## α-AlAsO4, -0.75% biaxial strain in the (0001) plane
HSE06 results
lowest optical phonon at the zone centre (negative if imaginary): 46.48 cm⁻¹

## In5Ir2Sr (space group Immm)
r²SCAN results
interband ε2 (3 eV): 8.5
interband ε2 (5 eV): 6.2

## Mg8Y3 (space group R-3m)
r²SCAN results
energy of formation: -0.08 eV per atom

## GaZnTlO4(10-11) surface (space group R3m)
r²SCAN results
remark: may be polar
surface energy: 0.87 J/m²

## BeNH (space group P4/nmm)
r2SCAN+rVV10 results
energy above hull: 0.0 meV/atom
cohesive energy: 4.58 eV/atom
density: 1.88 g/cm³

## AuPd2Mg3 (space group P4/mmm)
r²SCAN results
shear modulus: 27.4 GPa
Young's modulus: 75.3 GPa
Poisson ratio: 0.37
density: 8.19 g/cm³
hydrostatic bulk modulus: 100 GPa
universal anisotropy index: 7.2

## AlTa2O6 (space group P42/mnm), (001) surface, ending in TaO2 over AlO2, from the bulk band edges
HSE06 results
surface electron affinity: 4.10 eV

## NbVO4(100) surface (space group P-421m), 9.4 Å film
r²SCAN results
surface energy: 1.12 J/m²